Simulation summary

compound & space group & method & result \\
\hline
Ho$_8$Cr$_7$MoO$_{32}$ & I222 & r²SCAN+U & volume of the unit cell (96 atoms) 1260 Å³ \\
Lu2Pt & Pnma & r²SCAN & volume of the unit cell 277.2 Å³; number of formula units Z 4; volume per atom 23.10 Å³ \\
Sn$_4$P$_3$H & R-3m & r²SCAN+rVV10 & unit-cell volume (hexagonal axes) 480.7 Å³; number of atoms in the cell 24 \\
TaAg$_2$Ga$_3$ & P4mm & GGA-PBEsol & unit cell volume (Z = 1) 100.0 Å³; volume per atom 16.67 Å³ \\